| formula | space group | system | theory | remark | result |
|---|---|---|---|---|---|
| Ga4Sb3P | P-43m | -4.5% strain along [111], no Poisson relaxation | CHGNet 0.3.0 (machine-learned potential) | - | E_strained − E_unstrained 10.97 meV atom⁻¹; σ_uniaxial (tensile > 0) -3.016 GPa |
| Hf5N4 | I4/m | -3.6% (110) biaxial strain | r2SCAN meta-GGA | doubtful | E_strained − E_unstrained 53.49 meV atom⁻¹ |
| Au4V | I4/mmm | -1.5% (001) biaxial strain | MACE-MPA-0 (machine-learned potential) | - | E_strained − E_unstrained 3.231 meV atom⁻¹; average in-plane stress (σxx + σyy)/2 (tensile > 0) -2.135 GPa |
| TiTaIrNi5 | Pmm2 | -0.5% biaxial strain in the (010) plane | HSE12 | - | E_strained − E_unstrained 0.733 meV atom⁻¹; average in-plane stress (σxx + σyy)/2 (tensile > 0) -2.033 GPa |
| zirconium diselenide | R-3m | -0.75% (0001) biaxial strain | r²SCAN+D3(BJ) | - | E_strained − E_unstrained 1.313 meV atom⁻¹; average in-plane stress (σxx + σyy)/2 (tensile > 0) -1.035 GPa |
| In2Zn2As2SeS | Pm | applied [100]–[010] shear of +2.25% | DFT (PBEsol) | - | E_strained − E_unstrained 0.589 meV atom⁻¹; tangential stress 0.350 GPa |
| copper | Fm-3m | +1% strain applied along the [001] axis | MEAM (force field) | - | E_strained − E_unstrained 0.268 meV atom⁻¹; σ_uniaxial (tensile > 0) 0.741 GPa |
| zirconium germanate | Cmmm | -1.5% strain applied along the [100] axis | SevenNet-l3i5 (machine-learned potential) | - | E_strained − E_unstrained 2.474 meV atom⁻¹; σ_uniaxial (tensile > 0) -4.569 GPa |
| molybdenum mononitride | P6_3/mmc | +1.6% strain applied along the [1-100] axis | PET-OMat-S (machine-learned potential) | - | E_strained − E_unstrained 3.654 meV atom⁻¹; σ_uniaxial (tensile > 0) 7.200 GPa |
| MnP-type nickel germanide | - | -3% (001) biaxial strain | WC | doubtful | E_strained − E_unstrained 17.76 meV atom⁻¹ |
| NiTi4Hf2Sb | Pm | +1.6% biaxial (100) strain at constant perpendicular cell length | CHGNet 0.3.0 (machine-learned potential) | - | E_strained − E_unstrained 8.464 meV atom⁻¹; average in-plane stress (σxx + σyy)/2 (tensile > 0) 4.384 GPa |
| MgZn3O4 | Cmmm | -1.2% uniaxial strain along [100] | DFT (PBEsol) | - | E_strained − E_unstrained 1.103 meV atom⁻¹; σ_uniaxial (tensile > 0) -2.584 GPa |
| ZnCa2NSb | P2_1/m | -0.5% (100) biaxial strain | DFT (PBEsol) | - | E_strained − E_unstrained 0.413 meV atom⁻¹; average in-plane stress (σxx + σyy)/2 (tensile > 0) -0.557 GPa |
| SnGe4C | I-4m2 | +1.5% (001) biaxial strain | r2SCAN meta-GGA | - | E_strained − E_unstrained 3.744 meV atom⁻¹; average in-plane stress (σxx + σyy)/2 (tensile > 0) 1.977 GPa |
| Sn8S4SeTe3 | C2/m | -2% strain applied along the [001] axis | DFT (PBEsol) | - | E_strained − E_unstrained 1.841 meV atom⁻¹; σ_uniaxial (tensile > 0) -1.084 GPa |
| Cu3CS4 | I-42m | +1% strain along [001], no Poisson relaxation | r²SCAN+D3(BJ)-ATM | - | E_strained − E_unstrained 0.692 meV atom⁻¹; σ_uniaxial (tensile > 0) 1.423 GPa |